CsOH (space group Cmc2_1, no. 36) by vdW-DF2 => unit cell volume (Z = 4) 246.8 Å³
CaZn2P2 (space group P-3m1, no. 164) by RPBE+D3 => unit cell volume 96.28 Å³, number of formula units Z 1, volume per atom 19.26 Å³
hematite (Fe2O3) by PET-OMat-S (machine-learned potential) => unit cell volume (hexagonal axes, 30 atoms) 318.8 Å³
InI2 (space group Pnna, no. 52) by r2SCAN+rVV10 => unit cell volume (Z = 8) 1013 Å³
KGaZrSe4 (space group C2/m, no. 12) by DFT-HSE06 => unit cell volume 824.3 Å³, number of formula units Z 4, volume per atom 29.44 Å³
Re2C (space group P6_3/mmc, no. 194) by B3LYP => unit cell volume (Z = 2) 70.56 Å³
Li2O (space group P-3, no. 147) by DFT-r2SCAN => unit cell volume 69.66 Å³, number of atoms in the cell 9
GdYH2O2 (space group Pmc21) by DFT-r2SCAN => unit cell volume 153.8 Å³, number of formula units Z 2
KYGeS4 (space group P2_1/m, no. 11) by r2SCAN+rVV10 => unit cell volume 346.1 Å³, number of atoms in the cell 14
Rb2PbGe2Te4 (space group C2/m) by DFT-r2SCAN => unit cell volume (18 atoms) 640.4 Å³
AgPbTeF (space group P4/nmm, no. 129) by DFT-r2SCAN => unit cell volume 181.1 Å³, number of formula units Z 2
AlBP2 (space group P-4m2, no. 115) by PET-MAD-S 1.6 (machine-learned potential) => unit cell volume (4 atoms) 63.12 Å³, volume per atom 15.78 Å³
HfZrTi2Cu4Si8 (space group I4mm, no. 107) by PET-OMAD-S (machine-learned potential) => unit cell volume (32 atoms) 452.7 Å³
Al(PO3NH3)(SO4) (space group P3, no. 143) by r2SCAN+rVV10 => unit cell volume (Z = 1) 142.7 Å³
ordered Cd0.25Mg0.75O (space group Cmmm, no. 65) by vdW-DF-cx => unit cell volume (16 atoms) 170.4 Å³, volume per atom 10.65 Å³
YCd (space group Pm-3m, no. 221) by DFT-r2SCAN => unit cell volume 52.18 Å³, number of atoms in the cell 2